LaZn$_3$Si$_2$ (lanthanum zinc silicide) (P6/mmm, No. 191) by PET-OMat-S (machine-learned potential) -> unit cell volume 111.5 Å³, number of formula units Z 1
LiHfIrGe (lithium hafnium iridium germanide) (F-43m, No. 216) by DFT-LDA -> unit cell volume 232.4 Å³, number of formula units Z 4
Sr$_2$LaNpO$_6$ (strontium lanthanum neptunium oxide) (P2$_1$/c, No. 14) by r²SCAN+U -> cell volume V 325.0 Å³, number of formula units Z 2
half-Heusler LiCaP by DFT-LDA -> unit cell volume (12 atoms) 257.6 Å³, volume per atom 21.47 Å³
PtCd$_3$ intermetallic (P4/mmm, No. 123) by TPSS -> conventional cell volume 76.79 Å³, number of atoms in the cell 4
Ag$_3$Ga intermetallic (Pm-3m, No. 221) by DFT-LDA -> unit cell volume (Z = 1) 63.17 Å³
Ga$_6$NP$_4$As (P3m1, No. 156) by OFR2 -> volume of the conventional unit cell (12 atoms) 227.0 Å³
RbHI2 (I4/mcm) by r²SCAN+D3(BJ)-ATM -> unit-cell volume (16 atoms) 590.5 Å³
Ba$_2$Bi$_2$O$_2$Te$_3$ (C2/m, No. 12) by r2SCAN meta-GGA -> unit cell volume 554.4 Å³, number of formula units Z 2
Mg$_3$HgSe$_4$ (magnesium mercury selenide) (Pm-3m, No. 221) by r2SCAN meta-GGA -> unit cell volume 172.1 Å³, number of formula units Z 1
SrCa2Ni3Si6 (C2/m) by r²SCAN+rVV10 -> unit cell volume (Z = 2) 426.3 Å³, volume per atom 17.76 Å³
GeBrI (C2/m, No. 12) by rVV10 -> conventional cell volume 399.6 Å³, number of formula units Z 4
TlAlGeS$_3$ (P2$_1$/m, No. 11) by r2SCAN meta-GGA -> cell volume V (12 atoms) 274.4 Å³
Dy2InGe2 (P4/mbm) by DFT (PBE) -> cell volume 229.9 Å³, number of atoms in the cell 10
Zr4NiGaN2 (P-6m2) by SOGGA -> unit cell volume (Z = 1) 120.2 Å³
PtTe2 (P-3m1) by PBE+D3(BJ) -> unit-cell volume (Z = 1) 71.96 Å³
Sr$_2$NiZn$_6$ intermetallic (P-3m1, No. 164) by r2SCAN meta-GGA -> unit cell volume (9 atoms) 176.5 Å³
MoC (molybdenum carbide) (P6$_3$/mmc, No. 194) by DFT (PBE) -> volume of the conventional unit cell 41.95 Å³, number of atoms in the cell 4, volume per atom 10.49 Å³
Pt$_4$GaSn intermetallic (P4/mmm, No. 123) by MS-PBEl -> unit cell volume 106.2 Å³, number of atoms in the cell 6, volume per atom 17.70 Å³
TiPtS$_4$ (titanium platinum sulfide) (P2/m, No. 10) by rev-vdW-DF2 -> conventional cell volume (Z = 1) 113.4 Å³
Au$_2$AlGaS$_4$ (gold aluminum gallium sulfide) (I-4, No. 82) by PET-OMat-S (machine-learned potential) -> cell volume V 344.7 Å³, number of formula units Z 2
ordered HfTa$_{0.5}$Nb$_{0.5}$C$_2$ (P4/mmm, No. 123) by optB88-vdW -> unit cell volume (8 atoms) 93.84 Å³
Rb2AgSbCl6 (I4/m) by r²SCAN+rVV10 -> unit cell volume 573.8 Å³, number of atoms in the cell 20
Ba3Er2P4S16 (Pbcn) by DFT-LDA -> cell volume V (100 atoms) 2292 Å³
Fe2CoSn3 (Cmmm) by r2SCAN meta-GGA -> cell volume 219.0 Å³, number of formula units Z 2, volume per atom 18.25 Å³
AlSb (F-43m) by PET-OMAD-S+D3(BJ) (machine-learned potential) -> cell volume (Z = 4) 225.6 Å³
Si$_4$C$_3$Ge (Pmn2$_1$, No. 31) by DFT (PBEsol) -> unit cell volume (Z = 2) 198.9 Å³
CrIr$_3$ intermetallic (P2/m, No. 10) by r²SCAN+rVV10 (remark: not the ground state) -> cell volume V 55.07 Å³, number of formula units Z 1, volume per atom 13.77 Å³
GaAl$_2$PSb$_2$ (Imm2, No. 44) by PET-MAD-S 1.6 (machine-learned potential) -> conventional cell volume (12 atoms) 312.6 Å³
Sn$_2$CGe (Fmm2, No. 42) by DFT (PBEsol) -> unit-cell volume 392.7 Å³, number of formula units Z 4, volume per atom 24.54 Å³
CsAcTe$_2$ (cesium actinium telluride) (P6$_3$/mmc, No. 194) by r²SCAN+rVV10 -> cell volume (Z = 2) 365.2 Å³, volume per atom 45.65 Å³
DyCdGa intermetallic (P-62m, No. 189) by r2SCAN meta-GGA -> cell volume 196.1 Å³, number of formula units Z 3